DFT results

Meep, on r²SCAN run on ThPd4 (space group Imma), gap: HSE06 finished: mask-induced best-focus difference between two pitches = 11.2 nm, image contrast of the mask's dense lines = 91.8 %
Meep, on PBEsol run on Sc4ZnS2 (space group Cmcm), gap: HSE06 finished: mask-induced best-focus difference between two pitches = 6.9 nm, image contrast of the mask's dense lines = 96.4 %